| Crystal | Space group | Theory | Remark | Result |
|---|---|---|---|---|
| Cs<sub>2</sub>AgCuCl<sub>6</sub> | I4/mmm, No. 139 | DFT-HSE06 | - | magnetic moment 0.00 μB per formula unit |
| ZrWFe<sub>2</sub> | P4/mmm, No. 123 | rSCAN | another spin order may be lower | magnetic moment per formula unit 2.29 μB |
| BiTeI | R-3m | r2SCAN+rVV10 | - | magnetic moment 0.00 μB/formula unit |
| RuB2 | Pmmn | DFT-r2SCAN | - | magnetic moment 0.00 μB/formula unit |
| FeGe<sub>2</sub> | I4/mcm, No. 140 | DFT-r2SCAN | - | total magnetic moment 0.00 μB per formula unit |
| Co<sub>2</sub>GaGe | Fm-3m, No. 225 | TM | - | net moment per formula unit 1.32 μB |
| Sc<sub>2</sub>TiGaO | P4/mmm, No. 123 | DFT-HSE06 | another spin order may be lower | net moment per formula unit 1.59 μB |
| SnF<sub>2</sub> | C2/c, No. 15 | rev-vdW-DF2 | - | magnetic moment per formula unit 0.00 μB |
| LuAc<sub>3</sub>Te<sub>6</sub> | R-3c, No. 167 | r2SCAN+D4 | - | net magnetic moment 0.00 μB/formula unit |
| ZrNbNi<sub>6</sub> | P-6m2, No. 187 | DFT-r2SCAN | - | total magnetic moment 0.00 μB per formula unit |
| Li<sub>4</sub>ZnGa<sub>2</sub>SnO<sub>8</sub> | P4<sub>3</sub>2<sub>1</sub>2, No. 96 | r2SCAN+rVV10 | - | total magnetic moment 0.00 μB per formula unit |
| CaTiN<sub>2</sub> | I-42d, No. 122 | DFT-PBE | - | magnetic moment 0.00 μB per formula unit |
| Sr<sub>2</sub>NiO<sub>4</sub> | I4/mmm, No. 139 | DFT-r2SCAN | the magnetic order is undecided | total spin moment 0.60 μB/formula unit |
| CsTiCl3 | P63/mmc | RPBE | doubtful; other calculations of this phase find no net moment | net magnetic moment 1.20 μB per formula unit |
| Cu<sub>3</sub>V<sub>2</sub>MnO<sub>6</sub> | C2/m, No. 12 | DFT-r2SCAN | another spin order may be lower | total spin moment 7.99 μB per formula unit |
| PdNi | P-3m1 | DFT-PBEsol | another spin order may be lower | net magnetic moment 0.99 μB/formula unit |